When monoclinic Na(H₃PO₄)(HSO₄) in P2₁, monoclinic is calculated with r2SCAN+rVV10 shifted to the HSE06 gap, the refractive index at long wavelengths is 1.53, the electronic permittivity is 2.33, the refractive index at 589 nm is 1.54, the birefringence at long wavelengths is 0.048, the birefringence at 589 nm is 0.049 and the Abbe number is 91.
When monoclinic Cr₂Cu₄Al₅In₃ in C2, monoclinic is calculated with PET-OMat-S (machine-learned potential) (remark: without LO-TO splitting), the highest zone-center phonon frequency is 348 cm⁻¹.
We ran r2SCAN shifted to the HSE06 gap on rhombohedral Rb₂NiPu₃O₁₂ in R3̄m, rhombohedral and found that its theoretical onset above band gap is 0.02 eV, its onset of direct absorption at 10 per μm is 2.61 eV, its direct absorption at 589 nm is 0.00 per μm and its efficiency of an ideal solar cell 0.5 μm thick by direct absorption is 18.3 %.
When TiSnSe2S2 in Cm (1 + 1 superlattice) is calculated with r2SCAN+D3(BJ), the volume is 23 Å³ per atom.
When Ba2HfZrF12 in C222 (+1% biaxial strain in the (100) plane) is calculated with HSE06+BSE, the binding energy of the lowest direct exciton is 2.466 eV, the energy of the lowest bright exciton is 7.288 eV and the refractive index at 589 nm with excitons is 1.619.
We ran r2SCAN+rVV10 with HSE06 band edges on Li_{Sr} in orthorhombic Sr₂SnS₄ in Ama2, orthorhombic (4b site (0.25, 0.19, 0.46), under growth conditions most favorable to the defect) (remark: further charges may be stable) and found that its formation energy with Fermi level in mid gap is 0.32 eV.
When CrVMo2O6 in R3 is calculated with r2SCAN+U, the quadrupole coupling size (V) is 9.26 MHz and the highest NQR line (V) is 1.98 MHz.
When monoclinic NiCuSi in P2₁/m, monoclinic is calculated with r²SCAN, the volume is 12 Å³ per atom.